Calculated properties

When TiSnTe$_{3}$ (Pnma) is calculated with r2SCAN+rVV10, the plasma frequency ω$_{p}$ is 0.45 eV, the root mean square (RMS) electron velocity on the Fermi surface is 1.66 ×10⁵ m/s, the λ × ρ$_{0}$ is 438 ×10⁻¹⁶ Ω m², the smallest principal plasma frequency is 0.22 eV, the Drude plasma energy (maximum over directions) is 0.61 eV and the ρλ product along the best axis is 265 ×10⁻¹⁶ Ω m².

We ran r2SCAN meta-GGA on RhZn$_{5}$ (P-62m) and found that its plasma frequency ω$_{p}$ is 7.01 eV, its root mean square (RMS) electron velocity on the Fermi surface is 8.54 ×10⁵ m/s, its λ × ρ$_{0}$ is 8.83 ×10⁻¹⁶ Ω m², its smallest principal plasma frequency is 6.41 eV, its Drude plasma energy (maximum over directions) is 8.08 eV and its ρλ product along the best axis is 7.08 ×10⁻¹⁶ Ω m².

We ran r2SCAN meta-GGA on Zr2Ti4C3Sb3 (C2/c) and found that its plasma frequency ω$_{p}$ is 3.86 eV, its root mean square (RMS) electron velocity on the Fermi surface is 3.94 ×10⁵ m/s, its λ × ρ$_{0}$ is 13.5 ×10⁻¹⁶ Ω m², its smallest principal plasma frequency is 2.66 eV, its Drude plasma energy (maximum over directions) is 4.38 eV and its ρλ product along the best axis is 10.5 ×10⁻¹⁶ Ω m².

We ran r2SCAN meta-GGA on Ag$_{4}$SbTe (P4/mmm) and found that its plasma frequency ω$_{p}$ is 3.61 eV, its root mean square (RMS) electron velocity on the Fermi surface is 7.69 ×10⁵ m/s, its λ × ρ$_{0}$ is 30.1 ×10⁻¹⁶ Ω m², its smallest principal plasma frequency is 2.55 eV, its Drude plasma energy (maximum over directions) is 4.04 eV and its ρλ product along the best axis is 24.8 ×10⁻¹⁶ Ω m².

We ran r2SCAN meta-GGA on Fe$_{2}$Ni$_{5}$Rh$_{4}$ (C2/m) and found that its plasma frequency ω$_{p}$ is 4.00 eV, its root mean square (RMS) electron velocity on the Fermi surface is 3.03 ×10⁵ m/s, its λ × ρ$_{0}$ is 12.3 ×10⁻¹⁶ Ω m², its smallest principal plasma frequency is 3.74 eV, its Drude plasma energy (maximum over directions) is 4.15 eV and its ρλ product along the best axis is 10.6 ×10⁻¹⁶ Ω m².

When Hf$_{2}$TiIn (I4/mmm) is calculated with r2SCAN meta-GGA, the plasma frequency ω$_{p}$ is 2.59 eV, the root mean square (RMS) electron velocity on the Fermi surface is 2.90 ×10⁵ m/s, the λ × ρ$_{0}$ is 22.9 ×10⁻¹⁶ Ω m², the smallest principal plasma frequency is 1.56 eV, the Drude plasma energy (maximum over directions) is 2.97 eV and the ρλ product along the best axis is 17.9 ×10⁻¹⁶ Ω m².

When ordered Ta$_{0.5}$Nb$_{2.5}$Pt (P-4m2) is calculated with r2SCAN meta-GGA, the plasma frequency ω$_{p}$ is 2.51 eV, the root mean square (RMS) electron velocity on the Fermi surface is 1.86 ×10⁵ m/s, the λ × ρ$_{0}$ is 16.5 ×10⁻¹⁶ Ω m², the smallest principal plasma frequency is 2.48 eV, the Drude plasma energy (maximum over directions) is 2.53 eV and the ρλ product along the best axis is 16.3 ×10⁻¹⁶ Ω m².

When BaNi$_{2}$P$_{3}$ (Cmcm) is calculated with r2SCAN meta-GGA, the plasma frequency ω$_{p}$ is 3.27 eV, the root mean square (RMS) electron velocity on the Fermi surface is 5.18 ×10⁵ m/s, the λ × ρ$_{0}$ is 25.6 ×10⁻¹⁶ Ω m², the smallest principal plasma frequency is 1.54 eV, the Drude plasma energy (maximum over directions) is 4.15 eV and the ρλ product along the best axis is 16.9 ×10⁻¹⁶ Ω m².

When ordered Ba$_{0.5}$Ca$_{0.5}$PdAl$_{2}$ (Amm2) is calculated with r2SCAN meta-GGA, the plasma frequency ω$_{p}$ is 3.86 eV, the root mean square (RMS) electron velocity on the Fermi surface is 5.91 ×10⁵ m/s, the λ × ρ$_{0}$ is 20.4 ×10⁻¹⁶ Ω m², the smallest principal plasma frequency is 3.40 eV, the Drude plasma energy (maximum over directions) is 4.26 eV and the ρλ product along the best axis is 17.8 ×10⁻¹⁶ Ω m².

When Ti8V2Fe (C2/m) is calculated with r2SCAN meta-GGA, the plasma frequency ω$_{p}$ is 2.10 eV, the root mean square (RMS) electron velocity on the Fermi surface is 2.08 ×10⁵ m/s, the λ × ρ$_{0}$ is 25.7 ×10⁻¹⁶ Ω m², the smallest principal plasma frequency is 1.85 eV, the Drude plasma energy (maximum over directions) is 2.30 eV and the ρλ product along the best axis is 21.8 ×10⁻¹⁶ Ω m².

When ordered Mg$_{0.5}$Zn$_{0.5}$Zr$_{2}$ (P4/mmm) is calculated with r2SCAN meta-GGA, the plasma frequency ω$_{p}$ is 3.42 eV, the root mean square (RMS) electron velocity on the Fermi surface is 3.16 ×10⁵ m/s, the λ × ρ$_{0}$ is 14.7 ×10⁻¹⁶ Ω m², the smallest principal plasma frequency is 2.75 eV, the Drude plasma energy (maximum over directions) is 3.70 eV and the ρλ product along the best axis is 12.3 ×10⁻¹⁶ Ω m².

When WPdAu (P4/nmm) is calculated with r2SCAN meta-GGA, the plasma frequency ω$_{p}$ is 5.99 eV, the root mean square (RMS) electron velocity on the Fermi surface is 7.03 ×10⁵ m/s, the λ × ρ$_{0}$ is 11.3 ×10⁻¹⁶ Ω m², the smallest principal plasma frequency is 3.98 eV, the Drude plasma energy (maximum over directions) is 6.78 eV and the ρλ product along the best axis is 8.84 ×10⁻¹⁶ Ω m².

When CaNiPdP$_{2}$ (I-4m2) is calculated with r2SCAN meta-GGA, the plasma frequency ω$_{p}$ is 4.81 eV, the root mean square (RMS) electron velocity on the Fermi surface is 5.80 ×10⁵ m/s, the λ × ρ$_{0}$ is 12.5 ×10⁻¹⁶ Ω m², the smallest principal plasma frequency is 4.28 eV, the Drude plasma energy (maximum over directions) is 5.72 eV and the ρλ product along the best axis is 9.42 ×10⁻¹⁶ Ω m².

When CaYPt$_{10}$ (Pmmm) is calculated with r2SCAN meta-GGA, the plasma frequency ω$_{p}$ is 5.10 eV, the root mean square (RMS) electron velocity on the Fermi surface is 5.17 ×10⁵ m/s, the λ × ρ$_{0}$ is 10.5 ×10⁻¹⁶ Ω m², the smallest principal plasma frequency is 4.50 eV, the Drude plasma energy (maximum over directions) is 6.09 eV and the ρλ product along the best axis is 7.26 ×10⁻¹⁶ Ω m².

We ran r2SCAN meta-GGA on La$_{5}$Ga$_{2}$Ge (I4/mcm) and found that its plasma frequency ω$_{p}$ is 1.76 eV, its root mean square (RMS) electron velocity on the Fermi surface is 2.24 ×10⁵ m/s, its λ × ρ$_{0}$ is 38.2 ×10⁻¹⁶ Ω m², its smallest principal plasma frequency is 1.67 eV, its Drude plasma energy (maximum over directions) is 1.92 eV and its ρλ product along the best axis is 33.1 ×10⁻¹⁶ Ω m².

When Nb$_{2}$AuC (R-3m) is calculated with r2SCAN meta-GGA, the plasma frequency ω$_{p}$ is 4.95 eV, the root mean square (RMS) electron velocity on the Fermi surface is 5.19 ×10⁵ m/s, the λ × ρ$_{0}$ is 11.2 ×10⁻¹⁶ Ω m², the smallest principal plasma frequency is 4.18 eV, the Drude plasma energy (maximum over directions) is 5.29 eV and the ρλ product along the best axis is 9.46 ×10⁻¹⁶ Ω m².